DFT results

[r2SCAN meta-GGA] Na11K [#191]: real part of the relative permittivity at 633 nm = -7.9, Im(ε) at 633 nm = 0.49
[r²SCAN+rVV10] Bi4Te5Se [#12]: real part of the relative permittivity at 633 nm = 11, Im(ε) at 633 nm = 23
[r2SCAN meta-GGA] NbZrSb [#62]: real part of the relative permittivity at 633 nm = 1.5, Im(ε) at 633 nm = 22
[r²SCAN+rVV10] ZnY2Te [#166]: real part of the relative permittivity at 633 nm = -0.70, Im(ε) at 633 nm = 9.2